DFT results

According to DFT-r2SCAN, OsCu5 [Cmmm, orthorhombic] has an average DOS within approximately ±0.2 eV of the Fermi level of 0.655 states/eV per atom.

According to r2SCANh, LiCu7Ga8O16 [C2/m, monoclinic] has a theoretical VBM–CBM gap of 2.30 eV.

At the r2SCAN+rVV10 level, the P4/mbm V3B2 (100)/Fm-3m KBr (100) interface shows a shortest distance across the interface of 2.54 Å and an interfacial dipole shift of 1.71 eV.

At the DFT-r2SCAN level, Ba2PtIn3 [Cm, monoclinic] shows a hyperbolic spectral bandwidth Δ(ħω) of 0.00 eV and a mean ε2 over 800–2500 nm (interband only, no Drude term) of 39.

At the DFT-r2SCAN level, CaLaAl3O7 [Cmm2, orthorhombic] shows an electron density-of-states effective mass of 0.53 m₀, an effective density of states in the conduction band at 300 K of 9.8e+18 cm^-3, an energy of the next conduction band above the lowest one of 0.43 eV, an effective hole mass of 4.2 m₀, a hole density-of-states effective mass of 6.6 m₀ and a NV (300 K) of 4.2e+20 cm^-3.

At the r2SCAN+D3(BJ) level, a (001) film of Se (about 11 Å thick) shows an average DOS within approximately ±0.2 eV of the Fermi level of 0.327 states/eV per atom.

According to HSE06 + spin-orbit coupling, valence-band holes in Ca2SeS [R-3m, rhombohedral] has a (PF/τ)_max (300 K) of 4.9 ×10¹⁰ W/(m K² s), a (PF/τ)_max (600 K) of 15 ×10¹⁰ W/(m K² s) and a (PF/τ)_max (900 K) of 30 ×10¹⁰ W/(m K² s).

As measured, VTe2 (P-3m1) has a = 3.689, c = 6.405 Å (CdI2 type). At the r2SCAN+D3(BJ) level, CdI2-type vanadium ditelluride shows a calculated density of 6.622 g/cm^3, a mean distance to the closest neighbouring atom of 2.708 Å, a unit-cell edge length a of 3.700 Å, a c-axis length of 6.474 Å and a mean V–neighbor distance (6 nearest neighbors) of 2.708 Å.

At the r2SCAN+rVV10 level, K2RhBr5 [Cmcm] shows a hole mass along the a-axis of 3.1 m₀, a hole effective mass along the b axis of 4.6 m₀ and a mh* (∥ c) of 5.8 m₀.

According to DFT-r2SCAN, the (100) surface of NaAuIn2 [Cmcm] (ending in NaAuIn2 over NaAuIn2) has an azimuthally averaged tensile surface stress of 0.3 N/m.

According to r2SCAN+rVV10, F-43m InP(100) on P63/mmc YCuO2(11-20) has an interface separation energy of 1.13 J m⁻², a shortest distance across the interface of 2.17 Å and an interfacial dipole shift of 1.44 eV.

According to r2SCAN+rVV10, the (001) surface plane of Rb2WS4 (rubidium tetrathiotungstate) [Pnma, orthorhombic] (Rb termination above 2 S, from the bulk band edges) has an E_vac − E_CBM of 3.01 eV.

According to DFT-r2SCAN, chalcopyrite GaAlAs2 [I-42d] has an elastic shear modulus of 46 GPa and an elastic modulus of 115 GPa.

According to MS2, Ge2Si7C3 [Cm, monoclinic] has an average DOS within approximately ±0.4 eV of the Fermi level of 0.088 states/eV per atom.

At the DFT-r2SCAN level, SrPdIrO6 [P-31c, trigonal] shows a magnetic moment per atom of 0.00 Bohr magnetons per atom.

According to PBE0, EuGa2Se4 [Fddd] has a theoretical min. direct gap of 3.02 eV.